{"compound": "YCrPt6", "space_group": "P4/mmm", "method": "DFT (r2SCAN)", "energy above hull [meV/atom]": 39, "cohesive energy [eV/atom]": 5.87, "states at Fermi level [per eV per atom]": 1.23, "unenhanced Sommerfeld coefficient [mJ/(mol K²)]": 23.20, "density [g/cm³]": 16.95, "formation energy with spin-orbit coupling [eV/atom]": -0.628}
{"compound": "CoAgAl5", "space_group": "Cm, no. 8", "method": "PBEsol+DMFT", "electronic heat capacity coefficient γ [mJ/(mol K²)]": 13.517}
{"compound": "Ag2Au8In", "space_group": "C2/m, no. 12", "method": "DFT (r2SCAN)", "energy above hull [meV/atom]": 32, "cohesive energy [eV/atom]": 3.29, "states at Fermi level [per eV per atom]": 0.27, "unenhanced Sommerfeld coefficient [mJ/(mol K²)]": 6.9, "density [g/cm³]": 15.38, "formation energy with spin-orbit coupling [eV/atom]": -0.062}
{"compound": "NiSi2", "space_group": "Fm-3m, no. 225", "method": "DFT (r2SCAN)", "mean linear thermal expansion coefficient at 300 K [10⁻⁶/K]": 9.894, "mean Grüneisen parameter at 300 K": 1.732, "heat capacity at constant pressure at 300 K [J/(mol K)]": 65.28, "entropy at 298.15 K [J/(mol K)]": 62.67, "experiment": "linear thermal expansion coefficient 12.06 10⁻⁶/K, standard entropy 65.3 J/(mol K) (298 K)"}
{"compound": "RhPd5In2", "space_group": "Pbam, no. 55", "method": "DFT (r2SCAN)", "energy above hull [meV/atom]": 76, "cohesive energy [eV/atom]": 4.23, "states at Fermi level [per eV per atom]": 0.91, "unenhanced Sommerfeld coefficient [mJ/(mol K²)]": 17.04, "density [g/cm³]": 11.33}
{"compound": "GdCoOsSi2", "space_group": "I-4m2, no. 119", "method": "DFT (r2SCAN)", "energy above hull [meV/atom]": 0.0, "cohesive energy [eV/atom]": 5.99, "states at Fermi level [per eV per atom]": 0.37, "unenhanced Sommerfeld coefficient [mJ/(mol K²)]": 4.35, "density [g/cm³]": 9.69, "formation energy with spin-orbit coupling [eV/atom]": -0.740}
{"compound": "Zr4V3Fe3W2", "space_group": "R-3m, no. 166", "method": "PBEsol+DMFT", "electronic heat capacity coefficient γ [mJ/(mol K²)]": 83.36}
{"compound": "Ba5SrO6", "space_group": "C2/m, no. 12", "method": "DFT (r2SCAN)", "isochoric heat capacity (50 K) [J/(mol K)]": 97, "isochoric heat capacity (100 K) [J/(mol K)]": 192, "isochoric heat capacity (200 K) [J/(mol K)]": 259, "isochoric heat capacity (298 K) [J/(mol K)]": 280, "isochoric heat capacity (600 K) [J/(mol K)]": 294, "isochoric heat capacity (1000 K) [J/(mol K)]": 298}
{"compound": "IrCuAg", "space_group": "P4/nmm", "method": "DFT (r2SCAN)", "energy above hull [meV/atom]": 77, "cohesive energy [eV/atom]": 4.55, "states at Fermi level [per eV per atom]": 0.37, "unenhanced Sommerfeld coefficient [mJ/(mol K²)]": 2.64, "density [g/cm³]": 14.04, "formation energy with spin-orbit coupling [eV/atom]": 0.074}
{"compound": "YCu2Ge2", "space_group": "P4/nmm, no. 129", "method": "DFT (r2SCAN)", "energy above hull [meV/atom]": 47, "cohesive energy [eV/atom]": 4.44, "states at Fermi level [per eV per atom]": 0.35, "unenhanced Sommerfeld coefficient [mJ/(mol K²)]": 4.10, "density [g/cm³]": 7.15}
{"compound": "Hf2Ta3Ru", "space_group": "P6_3/mmc, no. 194", "method": "DFT (r2SCAN)", "energy above hull [meV/atom]": 8, "cohesive energy [eV/atom]": 7.43, "states at Fermi level [per eV per atom]": 0.39, "unenhanced Sommerfeld coefficient [mJ/(mol K²)]": 5.52, "density [g/cm³]": 14.64, "formation energy with spin-orbit coupling [eV/atom]": -0.290}
{"compound": "Cu2CrTe4", "space_group": "I-42m, no. 121", "method": "r²SCAN+rVV10", "energy above hull [meV/atom]": 193, "cohesive energy [eV/atom]": 3.18, "states at Fermi level [per eV per atom]": 0.40, "unenhanced Sommerfeld coefficient [mJ/(mol K²)]": 6.58, "density [g/cm³]": 6.21, "formation energy with spin-orbit coupling [eV/atom]": -0.032}